Simulation summary

crystal  space group  system  functional  outward shift δz of outer S atoms with respect to mid-slab [angstrom]
Bi3GaS6  Cmc21  (010) surface, ending in 2 S over S  r2SCAN+rVV10  0.06